DFT results

## HMoS (No. 160)
r²SCAN results
root-mean-square Fermi velocity: 4.33 10⁵ m/s
plasma frequency along a: 4.46 eV
plasma frequency along b: 4.46 eV
plasma frequency along c: 2.09 eV

## TiWC2 (P63/mmc)
r²SCAN results
root-mean-square Fermi velocity: 4.06 10⁵ m/s
plasma frequency along a: 2.03 eV
plasma frequency along b: 2.03 eV
plasma frequency along c: 1.58 eV